compound, space group, case, functional, remark, result
Zr-Ir-Bi compound Zr5Ir2Bi2, No. 64, -, r2SCAN meta-GGA, -, volume-normalised absorption cross-section of a small spherical particle in water over 400–700 nm 11 μm²/μm³; volume-normalised absorption cross-section of a small spherical particle in water over 700–1350 nm 5.0 μm²/μm³
CaNiP2 (calcium nickel phosphide), No. 119, -, r2SCAN meta-GGA, -, partial DOS of Ca 3d states at E_F per eV and Ca atom 0.26; partial DOS of Ni 3d states at E_F per eV and Ni atom 0.70; partial DOS of P 3p states at E_F per eV and P atom 0.46
CaPt8P2 (calcium platinum phosphide), No. 12, -, r2SCAN meta-GGA, -, mean Bader atomic volume of calcium 12.4 Å^3; mean Bader atomic volume of platinum 17.8 Å^3; mean Bader atomic volume of phosphorus 11.6 Å^3
La-In-Ga compound La5InGa4, No. 123, -, r2SCAN meta-GGA, -, partial DOS of La 5d states at E_F per eV and La atom 0.54; partial DOS of La 4f states at E_F per eV and La atom 0.065; partial DOS of In 5s states at E_F per eV and In atom 0.033; partial DOS of In 5p states at E_F per eV and In atom 0.29; partial DOS of Ga 4s states at E_F per eV and Ga atom 0.033; partial DOS of Ga 4p states at E_F per eV and Ga atom 0.24
V3B2(100) [P4/mbm] on top of InGaZnO4(11-20) [R3m], -, -, r²SCAN+rVV10, -, shortest interatomic distance across the interface 1.91 angstrom; interface dipole (ID) -0.493 eV
SiTe (silicon monotelluride), No. 8, -, r²SCAN+rVV10, -, upper limit on the depth of the polar energy well 3.7 meV atom⁻¹; total-energy difference E(nonpolar reference) − E(polar) 3.7 meV atom⁻¹
SrCa8As6 (strontium calcium arsenide), No. 148, 300 K, r²SCAN+rVV10, -, intragrain lattice thermal conductivity along a for a grain size of 100 nm 1.4 W m-1 K-1; intragranular κ_lat along the b axis (grain size 100 nm) 1.4 W m-1 K-1; intragranular κ_lat along the c axis (grain size 100 nm) 1.8 W m-1 K-1
diamond-cubic carbon, -, "diffusion of interstitial Ag, singly positive", HSE06 hybrid DFT, "r2SCAN's value in the smaller cell, where this and the later corrections are taken, differs from the larger cell's by 0.36 eV", activation energy for 3D migration 3.81 eV
LiLa4NiO8, Cmmm, -, r²SCAN+U, -, Li-projected mean phonon frequency 423 cm^-1; La-projected mean phonon frequency 135 cm^-1; Ni-projected mean phonon frequency 321 cm^-1; O-projected mean phonon frequency 358 cm^-1
Ba3Pd7Cu2, R-3m, -, r2SCAN meta-GGA, -, average QTAIM charge of Ba 1.21 e; average QTAIM charge of Pd -0.53 e; average QTAIM charge of Cu 0.06 e
CuC2NH2Br, P-1, -, r²SCAN+rVV10, -, distance to the convex hull 209 meV atom⁻¹; E_coh 4.46 eV atom⁻¹; crystallographic density D_x 3.29 g/cm^3
C3H12BiCl3N6S3, No. 9, -, r²SCAN+rVV10 shifted to the HSE06 gap, -, refractive index n for 589 nm light polarised nearly normal to the b–c plane 1.97; refractive index for 589 nm light polarised parallel to the b-axis 2.01; refractive index at 589 nm at 3° to the c axis 2.05